Within r²SCAN, In2 O1 Y6 (space group Fm-3m, #225) is found to have a colour CIELAB (L*) of 78, a colour CIELAB (a*) of -4, a colour CIELAB (b*) of 11 and a colour CIELAB (C*) of 11. Cu1 Ni2 Zn4 (space group I4/mmm, #139) was studied in r²SCAN, where its colour CIELAB (L*) equals 80, its colour CIELAB (a*) equals 2, its colour CIELAB (b*) equals 5 and its colour CIELAB (C*) equals 5.